Computed values

At the r2SCAN+U level, Co2Fe6VO20P3 (space group No. 6) shows a total magnetic moment of 2.00 μB per formula unit.
At the DFT (r2SCAN) level, Sn2Al4Pd4Ru (space group No. 164) shows a total magnetic moment of 0.00 μB per formula unit.
At the r2SCAN+U+rVV10 level, MnGeO6Te (space group No. 143) shows a total magnetic moment of 0.00 μB per formula unit.
According to DFT-PBE, TaMgS3 (space group No. 63) has a total magnetic moment of 0.00 μB per formula unit.